First-principles data

1. VWZn in P3m1: MACE-MPA-0 (machine-learned potential) formation energy 0.1 eV atom⁻¹
2. Mo₄RuNb in Cmm2: SevenNet-l3i5 (machine-learned potential) formation energy 0.0 eV atom⁻¹
3. Co₂Fe₀.₅V₀.₅Al in Fm3̄m, disordered solid solution: r2SCAN formation energy -0.4 eV atom⁻¹
4. AlNaAsH in P6₃mc: r2SCAN formation energy -0.6 eV atom⁻¹
5. VZrCSi in P3̄m1: r2SCAN formation energy -0.7 eV atom⁻¹
6. HgBi2F8 in C2/m: PET-MAD-S 1.6 (machine-learned potential) formation energy -2.3 eV atom⁻¹
7. Ru₂Sc₃Si₄ in C2/m: r2SCAN formation energy -0.9 eV atom⁻¹
8. ordered MgTa₀.₂₅Nb₀.₇₅N₂ in R3̄m: r2SCAN formation energy -1.2 eV atom⁻¹
9. Hf10Si7 in P-31m: r2SCAN formation energy -0.8 eV atom⁻¹
10. MnIr2Co in P4/mmm: PBEsol formation energy -0.1 eV atom⁻¹
11. NaK2P in Fm-3m: RPA@r2SCAN formation energy -0.2 eV atom⁻¹
12. FeLaCaO₄ in P4/nmm: HSE06 formation energy -2.8 eV atom⁻¹